Computed values

With r2SCAN+rVV10, we obtain for cubic MgPd(110) deposited on zinc-blende AlSb(110) (remark: this method failed a lab check: work of separation) a work of separation per unit area of 1.60 J m⁻².
With r2SCAN+U, we obtain for Cu2OF2 (Fddd) a formation energy relative to the convex hull of 70 meV/atom and a volumetric mass density of 4.14 g/cm3.
With r2SCAN, we obtain for PtMnHf2 (P4/mmm) a ρλ along the worst axis of 18.1 ×10⁻¹⁶ Ω m².
Calculations on a-Si0.7In0.3O1.85 on a 1L-MoS2 substrate with r2SCAN with hybrid band edges (remark: a learned potential made the glass; this method failed its lab check) yield an Ec(Si0.7In0.3O1.85) - Ec(MoS2) of 0.932 eV and an Ev(MoS2) - Ev(Si0.7In0.3O1.85) of 3.357 eV.
With r2SCAN, we obtain for Ga2Sr2BaSi2 (Immm) a magnitude of CQ(Sr) of 0.786 MHz, a highest-frequency Sr NQR line of 0.121 MHz, a Ga-site Vzz of 1.75 ×10²¹ V/m², a gallium electric field gradient (EFG) asymmetry parameter of 0.54, a magnitude of CQ(Ga) of 7.22 MHz and a highest-frequency Ga NQR line of 3.78 MHz.
With r2SCAN+rVV10 with HSE06 band edges, we obtain for the point defect V_As in Hg2GeSiAs4 (I-4) (under the most favorable growth conditions for the defect) (remark: further charges may be stable) a formation energy (charge 0, Fermi level at VBM) of 1.48 eV, a formation energy (charge -1, Fermi level at VBM) of 1.56 eV and a formation energy (charge -2, Fermi level at VBM) of 2.32 eV.
With r2SCAN, we obtain for CoVZr (Amm2) a Zr-4d N(EF) per eV per Zr atom of 0.55, a V-3d N(EF) per eV per V atom of 0.87 and a Co-3d N(EF) per eV per Co atom of 0.68.
With r2SCAN+rVV10, we obtain for Bi2O2BrCl (P4mm) an in-plane (ab) hole effective mass of 1.3 m₀ and a c-axis hole effective mass of 12 m₀.
Calculations on ScMgPt2Ga4 (Amm2) with r2SCAN yield a magnitude of CQ(Mg) of 8.34 MHz and a highest-frequency Mg NQR line of 2.23 MHz.
Calculations on C10H12N4O2SZn (P-1) with r2SCAN+rVV10 yield a density of states effective mass for electrons of 5.3 m₀, a conduction band effective density of states Nc at 300 K of 3.1e+20 per cm³, an energy distance from the lowest conduction band to the next of 0.22 eV, a hole effective mass mh* of 12 m₀, a valence-band density-of-states effective mass of 9.6 m₀ and a Nv at 300 K of 7.5e+20 per cm³.
With r2SCAN+SOC, we obtain for n-type carriers in delafossite AgLuO2 a peak τ-scaled power factor σS²/τ at 300 K of 3.5 ×10¹⁰ W/(m K² s), a peak τ-scaled power factor σS²/τ at 600 K of 9.5 ×10¹⁰ W/(m K² s) and a peak τ-scaled power factor σS²/τ at 900 K of 17 ×10¹⁰ W/(m K² s).
Calculations on double perovskite RuTmBa2O6 with r2SCAN yield an oxygen electric field gradient (EFG) asymmetry parameter of 0.04, a magnitude of CQ(O) of 3.34 MHz and a highest-frequency O NQR line of 1.00 MHz.
With r2SCAN, we obtain for AlHo2Si2 (Immm) a formation enthalpy of -0.8 eV/atom.
Calculations on AgBiO2 (C2/m) with r2SCAN yield a splitting of the top two valence bands of 0.01 eV.
With r2SCAN with HSE06 band edges, we obtain for Sc5Si3 deposited on InAlAs2(001) (remark: this method failed its lab check) an electron barrier height of 0.22 eV and a hole barrier height of 1.14 eV.
With r2SCAN, we obtain for WSi2 deposited on CdZnTe2(110) an interfacial energy γ of 2.02 J m⁻².